| Crystal | Space group | Theory | Result |
|---|---|---|---|
| Sr2MnPt3Sb4 (strontium manganese platinum antimonide) | P-4m2, tetragonal | r2SCAN | electrons per atom (filled shells, Mn 3d) 5.5; band centre from the Fermi level (filled shells, Mn 3d) -3.45 eV; electrons per atom (filled shells, Pt 5d) 9.2; band centre from the Fermi level (filled shells, Pt 5d) -3.55 eV; electrons per atom (filled shells, Sb 5s) 1.7; band centre from the Fermi level (filled shells, Sb 5s) -9.89 eV |
| intermetallic TiNi7 | Fm-3m, cubic | r2SCAN | electrons per atom (filled shells, Ti 3d) 3.0; band centre from the Fermi level (filled shells, Ti 3d) -2.98 eV; electrons per atom (filled shells, Ni 3d) 8.8; band centre from the Fermi level (filled shells, Ni 3d) -2.25 eV |
| Zr2VNi4As4 (zirconium vanadium nickel arsenide) | Pm, monoclinic | r2SCAN | electrons per atom (filled shells, Zr 4d) 3.2; band centre from the Fermi level (filled shells, Zr 4d) -3.06 eV; electrons per atom (filled shells, V 3d) 4.0; band centre from the Fermi level (filled shells, V 3d) -1.95 eV; electrons per atom (filled shells, Ni 3d) 8.9; band centre from the Fermi level (filled shells, Ni 3d) -2.30 eV |
| La4O7Se3Si2 | I41/amd, tetragonal | r2SCAN | electrons per atom (filled shells, O 2p) 5.0; band centre from the valence band top (filled shells, O 2p) -4.36 eV; electrons per atom (filled shells, Se 4p) 4.6; band centre from the valence band top (filled shells, Se 4p) -1.40 eV |
| intermetallic Mg4Pd7Au | P-1, triclinic | r2SCAN | electrons per atom (filled shells, Pd 4d) 9.6; band centre from the Fermi level (filled shells, Pd 4d) -2.69 eV; electrons per atom (filled shells, Au 5d) 9.7; band centre from the Fermi level (filled shells, Au 5d) -4.64 eV |
| SrYNi2Si4 (strontium yttrium nickel silicide) | Amm2, orthorhombic | r2SCAN | electrons per atom (filled shells, Y 4d) 2.2; band centre from the Fermi level (filled shells, Y 4d) -2.83 eV; electrons per atom (filled shells, Ni 3d) 8.9; band centre from the Fermi level (filled shells, Ni 3d) -2.44 eV; electrons per atom (filled shells, Si 3p) 3.1; band centre from the Fermi level (filled shells, Si 3p) -3.36 eV |
| intermetallic Y2Co3Sn5 | Cmc21, orthorhombic | r2SCAN | electrons per atom (filled shells, Y 4d) 2.3; band centre from the Fermi level (filled shells, Y 4d) -2.49 eV; electrons per atom (filled shells, Co 3d) 8.0; band centre from the Fermi level (filled shells, Co 3d) -1.40 eV; electrons per atom (filled shells, Sn 5s) 1.4; band centre from the Fermi level (filled shells, Sn 5s) -7.62 eV |
| U4Al7Si5 (uranium aluminum silicide) | I4/mmm, tetragonal | r2SCAN | electrons per atom (filled shells, Si 3p) 2.4; band centre from the Fermi level (filled shells, Si 3p) -3.25 eV |
| Co3Rh2Se8 (cobalt rhodium selenide) | C2/m, monoclinic | r2SCAN | electrons per atom (filled shells, Co 3d) 7.7; band centre from the Fermi level (filled shells, Co 3d) -1.94 eV; electrons per atom (filled shells, Rh 4d) 8.0; band centre from the Fermi level (filled shells, Rh 4d) -2.76 eV; electrons per atom (filled shells, Se 4p) 4.3; band centre from the Fermi level (filled shells, Se 4p) -3.58 eV |
| C14H13IN2O3 | P-1, triclinic | r²SCAN+rVV10 | electrons per atom (filled shells, N 2p) 2.7; band centre from the valence band top (filled shells, N 2p) -5.47 eV; electrons per atom (filled shells, I 5p) 4.9; band centre from the valence band top (filled shells, I 5p) -1.91 eV |
| LiBaBiS3 | Pnma | r2SCAN | electrons per atom (filled shells, Ba 5p) 6.0; band centre from the valence band top (filled shells, Ba 5p) -12.59 eV; electrons per atom (filled shells, Bi 6s) 1.9; band centre from the valence band top (filled shells, Bi 6s) -9.88 eV; electrons per atom (filled shells, Bi 6p) 2.2; electrons per atom (filled shells, S 3p) 5.1 |
| TlScIn2F6 | R-3 | r2SCAN | electrons per atom (filled shells, Tl 6s) 1.8; band centre from the valence band top (filled shells, Tl 6s) -3.42 eV; electrons per atom (filled shells, Tl 6p) 0.6; band centre from the valence band top (filled shells, Tl 6p) -2.93 eV; electrons per atom (filled shells, Sc 3d) 1.0; band centre from the valence band top (filled shells, Sc 3d) -4.99 eV |
| AgCN4H4 | P-1, triclinic | r²SCAN+rVV10 | electrons per atom (filled shells, Ag 4d) 9.8; band centre from the valence band top (filled shells, Ag 4d) -2.49 eV; electrons per atom (filled shells, C 2p) 2.9; band centre from the valence band top (filled shells, C 2p) -6.08 eV; electrons per atom (filled shells, N 2p) 3.5; band centre from the valence band top (filled shells, N 2p) -5.40 eV |
| La7BiBr12 (lanthanum bismuth bromide) | R-3m, rhombohedral | r²SCAN+rVV10 | electrons per atom (filled shells, Bi 6p) 3.8; band centre from the Fermi level (filled shells, Bi 6p) -2.19 eV; electrons per atom (filled shells, Br 4p) 5.3; band centre from the Fermi level (filled shells, Br 4p) -5.35 eV |
| intermetallic La2PtGa7 | P-4m2, tetragonal | r2SCAN | electrons per atom (filled shells, Ga 4s) 1.0; band centre from the Fermi level (filled shells, Ga 4s) -6.98 eV; electrons per atom (filled shells, Ga 4p) 2.1; band centre from the Fermi level (filled shells, Ga 4p) -3.61 eV |
| HgMn2SnCl8 | P2/m | r²SCAN+U+rVV10 | electrons per atom (filled shells, Sn 5p) 1.3; electrons per atom (filled shells, Cl 3p) 5.6; band centre from the valence band top (filled shells, Cl 3p) -2.98 eV |
| Ni6AlGe (nickel aluminum germanide) | P4/mmm, tetragonal | r2SCAN | electrons per atom (filled shells, Ge 4p) 3.2; band centre from the Fermi level (filled shells, Ge 4p) -4.84 eV |
| intermetallic BaSrCa2Rh | P4/mmm, tetragonal | r2SCAN | electrons per atom (filled shells, Ba 5p) 6.0; band centre from the Fermi level (filled shells, Ba 5p) -13.67 eV; electrons per atom (filled shells, Rh 4d) 9.1; band centre from the Fermi level (filled shells, Rh 4d) -1.74 eV |
| Cu6ZnGa2 | C2/m | r2SCAN | electrons per atom (filled shells, Ga 4p) 3.0; band centre from the Fermi level (filled shells, Ga 4p) -4.08 eV |
| NaScVCl6 (sodium scandium vanadium chloride) | P-31c, trigonal | r²SCAN+U | electrons per atom (filled shells, Sc 3d) 1.5; electrons per atom (filled shells, V 3d) 3.6; band centre from the valence band top (filled shells, V 3d) -0.84 eV; electrons per atom (filled shells, Cl 3p) 5.5; band centre from the valence band top (filled shells, Cl 3p) -3.57 eV |
| intermetallic Zr2NiCu | Pm, monoclinic | r2SCAN | electrons per atom (filled shells, Zr 4d) 3.2; band centre from the Fermi level (filled shells, Zr 4d) -2.12 eV; electrons per atom (filled shells, Ni 3d) 8.8; band centre from the Fermi level (filled shells, Ni 3d) -2.34 eV; electrons per atom (filled shells, Cu 3d) 9.6; band centre from the Fermi level (filled shells, Cu 3d) -3.87 eV |
| Y2RuRh | Fm-3m | r2SCAN | electrons per atom (filled shells, Y 4d) 2.0; band centre from the Fermi level (filled shells, Y 4d) -2.07 eV; electrons per atom (filled shells, Ru 4d) 7.6; band centre from the Fermi level (filled shells, Ru 4d) -1.49 eV; electrons per atom (filled shells, Rh 4d) 8.4; band centre from the Fermi level (filled shells, Rh 4d) -2.29 eV |
| BaIn2Se2S2 | Cccm | r²SCAN+rVV10 | electrons per atom (filled shells, Ba 5p) 6.0; band centre from the valence band top (filled shells, Ba 5p) -11.88 eV; electrons per atom (filled shells, In 5s) 1.0; band centre from the valence band top (filled shells, In 5s) -5.51 eV; electrons per atom (filled shells, In 5p) 1.6; electrons per atom (filled shells, Se 4p) 4.8 |
| Ca3Pd2Si2 (calcium palladium silicide) | Pbcm, orthorhombic | r2SCAN | electrons per atom (filled shells, Pd 4d) 9.4; band centre from the Fermi level (filled shells, Pd 4d) -3.66 eV; electrons per atom (filled shells, Si 3p) 3.7; band centre from the Fermi level (filled shells, Si 3p) -2.31 eV |
| Ra2Cd2P3 (radium cadmium phosphide) | C2/m, monoclinic | r²SCAN+rVV10 | electrons per atom (filled shells, Cd 4d) 10; band centre from the valence band top (filled shells, Cd 4d) -9.05 eV; electrons per atom (filled shells, P 3p) 4.7; band centre from the valence band top (filled shells, P 3p) -2.37 eV |
| H4La2Po | R-3m, rhombohedral | r2SCAN | electrons per atom (filled shells, La 5d) 1.9; band centre from the valence band top (filled shells, La 5d) -2.52 eV; electrons per atom (filled shells, La 4f) 0.2; band centre from the valence band top (filled shells, La 4f) -1.68 eV; electrons per atom (filled shells, H 1s) 1.2; band centre from the valence band top (filled shells, H 1s) -2.81 eV |
| Y4Mo2Al3C3 (yttrium molybdenum aluminum carbide) | C2/c, monoclinic | r2SCAN | electrons per atom (filled shells, Y 4d) 2.1; electrons per atom (filled shells, Mo 4d) 5.0; band centre from the Fermi level (filled shells, Mo 4d) -2.74 eV; electrons per atom (filled shells, Al 3p) 2.2; band centre from the Fermi level (filled shells, Al 3p) -2.35 eV; electrons per atom (filled shells, C 2p) 3.2 |
| MgZn2Al | P4/mmm | r2SCAN | electrons per atom (filled shells, Zn 3d) 10; band centre from the Fermi level (filled shells, Zn 3d) -7.78 eV; electrons per atom (filled shells, Al 3p) 3.3; band centre from the Fermi level (filled shells, Al 3p) -3.54 eV |
| Ni2S | C2/c | r2SCAN | electrons per atom (filled shells, Ni 3d) 8.9; band centre from the Fermi level (filled shells, Ni 3d) -2.18 eV; electrons per atom (filled shells, S 3p) 4.6; band centre from the Fermi level (filled shells, S 3p) -6.45 eV |
| Ca3Ce2UN6 (calcium cerium uranium nitride) | C2/m, monoclinic | r2SCAN | electrons per atom (filled shells, Ce 5d) 1.6; band centre from the Fermi level (filled shells, Ce 5d) -3.23 eV; electrons per atom (filled shells, Ce 4f) 1.0; band centre from the Fermi level (filled shells, Ce 4f) -1.26 eV; electrons per atom (filled shells, U 6d) 1.9; band centre from the Fermi level (filled shells, U 6d) -3.58 eV |
| PtSi3P2 | P1 | r2SCAN | electrons per atom (filled shells, Pt 5d) 8.8; band centre from the valence band top (filled shells, Pt 5d) -4.54 eV; electrons per atom (filled shells, Si 3p) 2.6; band centre from the valence band top (filled shells, Si 3p) -4.26 eV; electrons per atom (filled shells, P 3p) 3.6; band centre from the valence band top (filled shells, P 3p) -4.30 eV |
| elpasolite Cs2NaYF6 | Fm-3m | r2SCAN | electrons per atom (filled shells, Cs 5p) 5.9; band centre from the valence band top (filled shells, Cs 5p) -4.16 eV; electrons per atom (filled shells, Y 4d) 1.0; band centre from the valence band top (filled shells, Y 4d) -1.33 eV; electrons per atom (filled shells, F 2p) 5.7; band centre from the valence band top (filled shells, F 2p) -0.58 eV |